Calculated properties

Zn4Pd3 (Immm) by r²SCAN => elastic constant C44 86.8 GPa, elastic constant C55 61.1 GPa, elastic constant C66 84.2 GPa
Mg3PtGa3Ge2 (P-62m) by r²SCAN => elastic constant C11 139 GPa, elastic constant C12 56.5 GPa, elastic constant C13 55.7 GPa, elastic constant C33 142 GPa, elastic constant C44 37.7 GPa
InNaK2Sb2 (Cmce) by r²SCAN+rVV10 => elastic constant C11 45.1 GPa, elastic constant C12 13.8 GPa, elastic constant C13 11.7 GPa, elastic constant C22 37.3 GPa, elastic constant C23 14.2 GPa, elastic constant C33 44.1 GPa
AlCo7La12 (R-3) by r²SCAN => elastic constant C15 5.7 GPa
TlSmP2Se6 (P21) by r²SCAN+rVV10 => elastic constant C44 21.3 GPa, elastic constant C55 14.3 GPa, elastic constant C66 17.7 GPa, elastic constant C15 1.1 GPa, elastic constant C25 2.0 GPa, elastic constant C35 1.8 GPa
ordered Hf1.5Zr1.5In (Pmmm) by r²SCAN => elastic constant C44 80.9 GPa, elastic constant C55 85.4 GPa, elastic constant C66 75.4 GPa
C13H17ClN2O (P-1) by r²SCAN+rVV10 => elastic constant C44 7.4 GPa, elastic constant C55 3.9 GPa, elastic constant C66 3.7 GPa, elastic constant C14 0.8 GPa, elastic constant C15 0.1 GPa, elastic constant C16 -0.8 GPa
Ir4WMg3 (P4/mmm) by r²SCAN => elastic constant C11 371 GPa, elastic constant C12 97.7 GPa, elastic constant C13 145 GPa, elastic constant C33 274 GPa, elastic constant C44 130 GPa, elastic constant C66 85.0 GPa
ZrSc2YAs4 (P2/m) by r²SCAN => elastic constant C44 80.0 GPa, elastic constant C55 79.9 GPa, elastic constant C66 64.6 GPa, elastic constant C15 -21.5 GPa, elastic constant C25 21.3 GPa, elastic constant C35 -0.9 GPa
GaNiMg (Imma) by r²SCAN => elastic constant C44 78.0 GPa, elastic constant C55 72.9 GPa, elastic constant C66 50.1 GPa
VSbS2 (C2/c) by r²SCAN => elastic constant C44 20.8 GPa, elastic constant C55 12.8 GPa, elastic constant C66 5.1 GPa, elastic constant C15 16.7 GPa, elastic constant C25 -2.9 GPa, elastic constant C35 -6.8 GPa
Au2BaGeSeS3 (P1) by r²SCAN+rVV10 => elastic constant C44 9.0 GPa, elastic constant C55 15.6 GPa, elastic constant C66 15.0 GPa, elastic constant C14 6.8 GPa, elastic constant C15 -0.2 GPa, elastic constant C16 1.1 GPa
InCrB2O6 (R-3) by r²SCAN+U => elastic constant C15 -3.2 GPa
IrCoMnV (Pmmm) by r²SCAN => elastic constant C11 316 GPa, elastic constant C12 207 GPa, elastic constant C13 161 GPa, elastic constant C22 384 GPa, elastic constant C23 80.0 GPa, elastic constant C33 377 GPa
Pd3CoLa2As4 (P-4m2) by r²SCAN => elastic constant C11 158 GPa, elastic constant C12 77.5 GPa, elastic constant C13 96.0 GPa, elastic constant C33 165 GPa, elastic constant C44 53.0 GPa, elastic constant C66 36.9 GPa
Bi3Au2Ba2 (C2/m) by r²SCAN+rVV10 => elastic constant C11 85.0 GPa, elastic constant C12 37.1 GPa, elastic constant C13 34.3 GPa, elastic constant C22 67.9 GPa, elastic constant C23 38.2 GPa, elastic constant C33 81.6 GPa
MgTa2Ir3 (P4/mmm) by r²SCAN => elastic constant C11 316 GPa, elastic constant C12 175 GPa, elastic constant C13 149 GPa, elastic constant C33 284 GPa, elastic constant C44 120 GPa, elastic constant C66 83.8 GPa
AlZn11Sc (C2/m) by r²SCAN => elastic constant C46 0.1 GPa
RhCa2SrO6 (P21/c) by r²SCAN => elastic constant C11 186 GPa, elastic constant C12 87.5 GPa, elastic constant C13 69.1 GPa, elastic constant C22 210 GPa, elastic constant C23 50.2 GPa, elastic constant C33 159 GPa
SeS (selenium monosulfide) (P1) by r²SCAN+rVV10 => elastic constant C44 14.5 GPa, elastic constant C55 17.9 GPa, elastic constant C66 6.0 GPa, elastic constant C14 6.3 GPa, elastic constant C15 -0.6 GPa, elastic constant C16 -0.7 GPa
Fe2La2Ge2C (C2/m) by r²SCAN => elastic constant C11 182 GPa, elastic constant C12 35.5 GPa, elastic constant C13 32.1 GPa, elastic constant C22 187 GPa, elastic constant C23 67.2 GPa, elastic constant C33 128 GPa
Pb2NaIO6 (P21/c) by r²SCAN => elastic constant C44 28.1 GPa, elastic constant C55 22.0 GPa, elastic constant C66 32.6 GPa, elastic constant C15 -2.6 GPa, elastic constant C25 -10.5 GPa, elastic constant C35 -0.6 GPa
SrSiN2 (Cmce) by r²SCAN (remark: elastically unstable) => elastic constant C44 30.8 GPa, elastic constant C55 36.1 GPa, elastic constant C66 -12.0 GPa
Al2Ba5As6 (Pbam) by r²SCAN+rVV10 => elastic constant C11 101 GPa, elastic constant C12 18.8 GPa, elastic constant C13 19.9 GPa, elastic constant C22 70.2 GPa, elastic constant C23 26.7 GPa, elastic constant C33 79.9 GPa
GaZnTa4 (P4/mcc) by r²SCAN => elastic constant C11 332 GPa, elastic constant C12 149 GPa, elastic constant C13 122 GPa, elastic constant C33 371 GPa, elastic constant C44 155 GPa, elastic constant C66 127 GPa
TbPdZn (P-62m) by r²SCAN => elastic constant C11 132 GPa, elastic constant C12 76.5 GPa, elastic constant C13 84.3 GPa, elastic constant C33 118 GPa, elastic constant C44 32.0 GPa
SnCr2TeO8 (Cmmm) by r²SCAN+U => elastic constant C11 500 GPa, elastic constant C12 18.8 GPa, elastic constant C13 155 GPa, elastic constant C22 396 GPa, elastic constant C23 134 GPa, elastic constant C33 461 GPa
Zn3GeF8 (Cm) by r²SCAN (remark: elastically unstable) => elastic constant C11 54.9 GPa, elastic constant C12 24.3 GPa, elastic constant C13 16.2 GPa, elastic constant C22 80.4 GPa, elastic constant C23 8.1 GPa, elastic constant C33 31.7 GPa
Zn4Ir2La (P42/mnm) by r²SCAN => elastic constant C11 132 GPa, elastic constant C12 112 GPa, elastic constant C13 108 GPa, elastic constant C33 173 GPa, elastic constant C44 33.4 GPa, elastic constant C66 41.2 GPa
CuTi2O10P2 (P21/c) by r²SCAN => elastic constant C44 52.0 GPa, elastic constant C55 54.9 GPa, elastic constant C66 70.1 GPa, elastic constant C15 13.3 GPa, elastic constant C25 9.2 GPa, elastic constant C35 21.4 GPa
BiSr4NTe (Cmcm) by r²SCAN+rVV10 => elastic constant C44 19.9 GPa, elastic constant C55 38.3 GPa, elastic constant C66 19.5 GPa
InBa2Ge3 (Cm) by r²SCAN => elastic constant C11 70.4 GPa, elastic constant C12 40.0 GPa, elastic constant C13 13.4 GPa, elastic constant C22 82.1 GPa, elastic constant C23 12.4 GPa, elastic constant C33 107 GPa